Calculated properties

pyrochlore Ti2Y2O7, Ti(2p) photoemission peak, reference: titanium, in space group 194 / r2SCAN meta-GGA / VBM-referenced binding energy (BE): 455.35 eV / core-level binding energy shift: 1.55 eV / initial-state contribution to the core-level shift: -0.25 eV / core-hole screening contribution to the binding energy shift: 1.80 eV
chalcopyrite SnZnP2 (I-42d), Zn(2p) photoemission peak, reference: zinc, in space group 194 / r2SCAN meta-GGA / VBM-referenced binding energy (BE): 1021.26 eV / core-level binding energy shift: -0.54 eV / initial-state contribution to the core-level shift: -1.10 eV / core-hole screening contribution to the binding energy shift: 0.56 eV
FeCu4Ge2S7 (C2), S(2p) photoemission peak, reference: 2H-TaS2, in space group 194 / r2SCAN meta-GGA / VBM-referenced binding energy (BE): 162.24 eV / core-level binding energy shift: 1.43 eV / initial-state contribution to the core-level shift: 1.08 eV / core-hole screening contribution to the binding energy shift: 0.35 eV
delafossite InAgO2, Ag(3d5/2) photoemission peak / HSE06 hybrid DFT / VBM-referenced binding energy (BE): 364.77 eV